Computed values

r²SCAN+U predicts that CoO2 [Pnnm, No. 58] has a volume of the unit cell (6 atoms) of 50.10 Å³ and a volume per atom of 8.350 Å³.
r²SCAN gives Tl2Ti2O7 [C2/m] a volume of the unit cell (Z = 2) of 321.2 Å³.
GGA-PBE gives Sr2HfTiO6 [P4mm, No. 99] a volume of the unit cell of 132.8 Å³, a number of atoms in the cell of 10 and a volume per atom of 13.28 Å³.
DFT-LDA gives NiGaSn [F-43m, No. 216] a volume of the unit cell (12 atoms) of 197.8 Å³.
PBE+D3(BJ) predicts that 2H-SnS2 [P-3m1, No. 164] has a volume of the unit cell of 67.54 Å³ and a number of formula units Z of 1.
GGA-PBEsol gives rock-salt NaI a volume of the unit cell (Z = 4) of 262.9 Å³.
r²SCAN gives Al2TiO5 [P-1, No. 2] a volume of the unit cell (32 atoms) of 324.2 Å³.
GGA-PBEsol gives BaAl2As2 [R-3m, No. 166] a volume of the unit cell (hexagonal axes, 15 atoms) of 388.1 Å³.
MACE-MPA-0 (machine-learned potential) predicts that RbScTa2O6 [I-42m, No. 121] has a volume of the unit cell of 252.7 Å³ and a number of atoms in the cell of 20.
r²SCAN predicts that CaScIn6 [P4/mmm, No. 123] has a volume of the unit cell of 192.5 Å³, a number of atoms in the cell of 8 and a volume per atom of 24.06 Å³.
RPBE gives B2 YRh [Pm-3m] a volume of the unit cell (Z = 1) of 41.50 Å³.
HSE predicts that Rb2CrSe2 [Immm] has a volume of the unit cell (10 atoms) of 311.8 Å³.
GGA-PBEsol predicts that Hf7V [P-6m2, No. 187] (remark: doubtful) has a volume of the unit cell of 165.9 Å³, a number of atoms in the cell of 8 and a volume per atom of 20.74 Å³.
r²SCAN gives W5Si [P4/mmm, No. 123] a volume of the unit cell of 91.74 Å³, a number of formula units Z of 1 and a volume per atom of 15.29 Å³.
GGA-PBEsol gives Mg4SnTe5 [Immm] a volume of the unit cell (20 atoms) of 539.1 Å³ and a volume per atom of 26.95 Å³.
r²SCAN predicts that Ba2NiF6 [P-3m1, No. 164] has a volume of the unit cell of 128.7 Å³ and a number of formula units Z of 1.